Au3Ba6Sb2As (space group C2/c) | PET-OMat-S (machine-learned potential) | conventional cell volume (48 atoms): 1679 Å³ | volume per atom: 34.98 Å³
tetragonal SnK2Cl6 | r2SCAN | conventional cell volume (18 atoms): 501.8 Å³ | volume per atom: 27.88 Å³
CdDyCsSe3 (space group Cmcm) | r2SCAN+rVV10 | conventional cell volume: 743.5 Å³ | number of atoms in the cell: 24
HfPt2CdAs2 (space group I-42d) | r2SCAN | conventional cell volume: 478.1 Å³ | number of atoms in the cell: 24 | volume per atom: 19.92 Å³
Na2In2GeSe6 (space group Cc) | optB88-vdW | conventional cell volume: 1283 Å³ | number of formula units Z: 4
Ru4ZrSi3 (space group P4/mmm) | LDA | conventional cell volume: 106.0 Å³ | number of atoms in the cell: 8
Cd6ZnBa (space group P4/mmm) | PBEsol | conventional cell volume: 197.3 Å³ | number of formula units Z: 1
Zr3SnSr2O9 (space group P4/mmm) | PBEsol | conventional cell volume (Z = 1): 211.7 Å³
Fe3Pt2Ni (space group C2/m) | r2SCAN | conventional cell volume (Z = 2): 158.1 Å³
Zr2NTe (space group R3m) | r2SCAN | conventional cell volume (hexagonal axes, 12 atoms): 212.8 Å³
Ba2AlHF6 (space group Pnma) | r2SCAN+rVV10 | conventional cell volume: 661.6 Å³ | number of atoms in the cell: 40
HfSSe (space group P3m1) | SevenNet-0+D3(BJ) (machine-learned potential) | conventional cell volume: 67.44 Å³ | number of formula units Z: 1
Zn4TiZr (space group F-43m) | HSE06 | conventional cell volume: 385.5 Å³ | number of atoms in the cell: 24
cubic Rb2GeF6 (space group Fm-3m) | r2SCAN | conventional cell volume (Z = 4): 616.0 Å³ | volume per atom: 17.11 Å³
SnAl5SrCs (space group P4/nmm) | r2SCAN+rVV10 | conventional cell volume: 418.7 Å³ | number of formula units Z: 2
Sn3AuBa (space group I4mm) | PBEsol | conventional cell volume (Z = 2): 277.6 Å³ | volume per atom: 27.76 Å³